Q: What does DFT-LDA give for NbTi3H8 (space group Pm-3m)?
A: The density of states within about 0.4 eV of the Fermi energy is 0.445 states/eV per atom.

Task: estimate the LAK result for PtAuCu6 (space group Fm-3m).
Answer: density of states within about 0.4 eV of the Fermi energy 0.245 states/eV per atom

Task: estimate the PBE+D3(BJ) result for bct tin (space group I4/mmm).
Answer: density of states within about 0.4 eV of the Fermi energy 0.528 states/eV per atom

Task: estimate the r²SCAN result for gallium replacing ruthenium in MoRuK2O6 (space group P4/mmm) (1/4 substitution).
Answer: density of states within about 0.4 eV of the Fermi energy 0.304 states/eV per atom

Q: What does GGA-PBE give for a neutral germanium antisite on the aluminum site in lanthanum aluminum germanide (space group I41md) (supercell size: 30 atoms)?
A: The density of states within about 0.4 eV of the Fermi energy is 0.370 states/eV per atom.

Task: estimate the DFT-LDA result for a neutral tellurium interstitial in zirconium ditelluride (space group P-3m1) (supercell size: 27 atoms).
Answer: density of states within about 0.4 eV of the Fermi energy 0.446 states/eV per atom

Task: estimate the GGA-PBE result for tin replacing titanium (site 1 of 4) in Ti2CN (space group Cmmm) (6.25% Sn-doped).
Answer: density of states within about 0.4 eV of the Fermi energy 0.307 states/eV per atom

Task: estimate the GGA-PBEsol result for RhPd3 (space group Pm-3m).
Answer: density of states within about 0.4 eV of the Fermi energy 1.670 states/eV per atom, modulus of rigidity (Hill average) 78.44 GPa, Young's modulus (Voigt–Reuss–Hill average) 210.9 GPa, highest Γ-point phonon frequency of the simulation cell 231.4 cm-1, enthalpy of mixing ΔH_mix with respect to pure Fm-3m palladium and Fm-3m rhodium 77.22 meV/atom and VRH Poisson's ratio 0.344

Q: What does LAK give for Al3IrCo2 (space group P-3m1) (remark: doubtful)?
A: The density of states within about 0.4 eV of the Fermi energy is 0.319 states/eV per atom.

Task: estimate the DFT-LDA result for Nb3Ta3PN5 (space group C2).
Answer: density of states within about 0.4 eV of the Fermi energy 0.113 states/eV per atom and alloy formation enthalpy from the C2 parent compounds TaNbP2 and TaNbN2 180.2 meV/atom

Task: estimate the AM05 result for carbon replacing nitrogen in AlGaNAs (space group Pmm2) (12.5% C-doped).
Answer: density of states within about 0.4 eV of the Fermi energy 0.177 states/eV per atom

Q: What does DFT-LDA give for a neutral aluminum vacancy defect in Al2PAs (space group R-3m) (supercell size: 52 atoms)?
A: The density of states within about 0.4 eV of the Fermi energy is 0.368 states/eV per atom.